| Formula | Symmetry | System | Method | Remark | Result |
|---|---|---|---|---|---|
| Cc Cu2GeSe3(010) on Pnma MoO3(100) | - | - | r²SCAN+rVV10 | - | work of separation 0.44 J/m²; shortest distance across 1.88 Å; interface dipole -1.62 eV |
| Rh3PtZn4 | R-3m | - | DFT-r2SCAN | - | unscreened plasma energy of free electrons 6.43 eV; least unscreened plasma energy over polarisations 6.26 eV; lowest plasmon 19.26 eV; plasmonic quality −ε1/ε2 at 633 nm 0.07; sunlight absorbed by an opaque piece 37 %; daylight through a 10 nm film 27 % |
| orthorhombic AmMn₂LaO₆ | Pmc2₁ | - | r²SCAN+U | - | net magnetic moment 0.2 μB/atom |
| BaSrZrO4 | P-421m | - | PET-MAD, harmonic, on a structure that the potential relaxed and DFT didn't | - | lowest optical phonon at Γ (negative if imaginary) by a learned potential 62 cm⁻¹; highest phonon at Γ without the LO shift by a learned potential 776 cm⁻¹; lowest phonon among the waves that double the cell (negative if imaginary) by a learned potential 38 cm⁻¹; most imaginary phonon (negative, or 0 if there is none) by a learned potential 0 cm⁻¹; top of the phonon spectrum by a learned potential 778 cm⁻¹; mean phonon frequency by a learned potential 263 cm⁻¹ |
| CaScPd2Ga2 | P-3m1 | - | DFT-r2SCAN | - | volume 19 Å³/atom |
| monoclinic ZrHfGe₂O₈ | Cm | at p = 15 GPa | DFT-PBEsol | - | lowest optical phonon at the zone centre (negative if imaginary) 81.09 cm⁻¹; mean electronic relative permittivity 4.171; long-wavelength refractive index (mean over directions) 2.042 |
| wurtzite BeTe | - | under biaxial strain of -1.2% in the (0001) plane | PET-MAD-S 1.6 (machine-learned potential) | - | energy relative to the unstrained cell 2.798 meV/atom; mean in-plane stress, positive in tension -1.682 GPa |
| C13H17N3O4 | P-1 | - | r²SCAN+rVV10 | - | energy above hull 185 meV/atom; cohesive energy 4.76 eV/atom; density 1.43 g/cm³ |
| rhombohedral IrAgTe₂ | R-3m | - | r²SCAN+rVV10 | - | bulk over shear modulus 4.36; longitudinal sound speed 3.46 km/s; transverse sound speed 1.45 km/s; mean sound speed 1.64 km/s; Debye temperature 162 K; minimum lattice thermal conductivity 0.39 W/(m K) |
| tetragonal VScLaAsO₈ | I-4m2 | - | DSH | - | median energy of the optical transitions 11.23 eV |
| monoclinic C₆H₁₄N₄O₆ | P2₁/c | under biaxial strain of +1.5% in the (100) plane | HSE06+D3 | - | calculated band gap 4.7 eV |
| rhombohedral KCuC₂O₆ | R-3 | - | DFT-r2SCAN | - | net magnetic moment 0.2 μB/atom |
| triclinic Ag₅Te₄ | P-1 | - | DFT-r2SCAN | - | states at the Fermi level 0.30 per eV per atom |
| tetragonal BiYb₂K₂P | P4mm | - | r²SCAN+rVV10 | - | volume 34 Å³/atom |
| tetragonal PdTa | P4/nmm | dilute Cu impurity | DFT-r2SCAN | it replaces Pd | heat of solution at saturation 0.25 eV; change of volume -2.6 Å³ per solute atom |
| orthorhombic TlH₂AsO₄ | Fdd2 | - | DFT-HSE06 | - | calculated band gap 5.4 eV |
| monoclinic Ga₄In₃SbAs₆ | Cm | under biaxial strain of +1% in the (001) plane | DFT-r2SCAN | - | volume 26 Å³/atom |
| Ca5Hg3 | I4/mcm | - | DFT-r2SCAN | - | nearest neighbours (Hg–Hg) 3.06 Å; nearest neighbours (Ca–Hg) 3.18 Å |
| AlSb2O6 | P321 | - | DFT-r2SCAN | - | wavelength (dip in reflectance) 750 nm; reflectance (dip in reflectance) 3 % |
| C20H34N6NiO4 | P-1 | - | r²SCAN+rVV10 | - | distance to the next valence band of its spin 0.95 eV; distance to the valence top of the other spin 1.02 eV |
| orthorhombic CuAl₃W₁₀Ti₂ | Fmm2 | under biaxial strain of +4.5% in the (001) plane | DFT-r2SCAN | - | volume 16 Å³/atom |
| Mg11Mn7Fe2GaRhSnGe7O40 | R3m | - | r²SCAN+U | the magnetic order is undecided | largest atomic moment 4.20 μB; magnetisation 0.23 T; lead of parallel spins over the best other order -138.3 meV per magnetic atom |
| orthorhombic ordered CaIn₀.₅Al₀.₅ | Amm2 | - | DFT-r2SCAN | - | mean Bader basin volume (Ca) 16.5 Å³; mean Bader basin volume (In) 44.0 Å³; mean Bader basin volume (Al) 37.7 Å³ |
| 1L-MoSeS/1L-ZrSe₂ | - | - | r²SCAN+rVV10 with HSE06 band edges | this method failed a lab check: barrier for holes | hole barrier from the lower sheet into the upper 0.319 eV |
| rhombohedral ordered AlAs₀.₂Sb₀.₈ | R3m | under biaxial strain of -2.4% in the (0001) plane | HSE03 | - | calculated smallest direct gap 1.026 eV |
| trigonal PdNi₂Sb₆ | P-31m | - | DFT-r2SCAN | - | field gradient Vzz (Ni) 0.24 ×10²¹ V/m²; field gradient's asymmetry (Ni) 0.00; quadrupole coupling size (Ni) 0.928 MHz; highest NQR line (Ni) 0.464 MHz; field gradient Vzz (Pd) -3.37 ×10²¹ V/m²; field gradient's asymmetry (Pd) 0.00 |
| tetragonal Pt₄TiZr₂Sb₄ | I-42m | - | DFT-r2SCAN | - | highest polar longitudinal frequency 262 cm-1 |
| tetragonal InCuSiSe₄ | I-4 | - | r²SCAN + spin-orbit coupling | - | valence spin splitting 0.00 meV; valence spin splitting coefficient α 0.15 eV Å; conduction spin splitting 0.00 meV |
| orthorhombic Gd₂BaO₄ | Pnma | - | r²SCAN, quasi-harmonic to first order | - | mean linear thermal expansion at 300 K by r2SCAN 10.1 10⁻⁶/K; mean linear thermal expansion from 300 to 1000 K by r2SCAN 11.01 10⁻⁶/K; mean Grüneisen parameter at 300 K by r2SCAN 1.55; thermal pressure coefficient at 300 K by r2SCAN 3.45 MPa/K |
| YPS4 | I41/acd | (101) surface, ending in 3 S over Y2S2 and 2 S | DFT-r2SCAN | - | surface energy 0.3 J/m2 |
| monoclinic SnZn₃Ir₂Ca₂ | Cm | - | DFT-r2SCAN | - | elastic constant (C46) 0.9 GPa |
| hexagonal BiCa | P6₃/mmc | - | r²SCAN+rVV10 | - | quadrupole coupling size (Bi) 985 MHz; highest NQR line (Bi) 164 MHz |